Experimental results

According to lab measurements, I (298 K) has a standard entropy of 7.018 k_B per atom.